Calculated properties

BaGaLaO4 (P212121, orthorhombic) by r2SCAN, Reuss's bound at 300 K -> Reuss bulk modulus at 300 K by r2SCAN 100.8 GPa
ScSbO4 (P2/c) by r2SCAN, Reuss's bound at 300 K -> Reuss bulk modulus at 300 K by r2SCAN 176.7 GPa
Ge2Ta (P6222, hexagonal) by r2SCAN, Reuss's bound at 300 K -> Reuss bulk modulus at 300 K by r2SCAN 155.7 GPa